Calculated properties

Cu2MgHfO4 in P2/m by r2SCAN+U -> bulk modulus B 136 GPa
potassium manganese gold sulfide (KMnAuS2) in Cmme by r2SCAN+rVV10 -> average electron effective mass 0.59 mₑ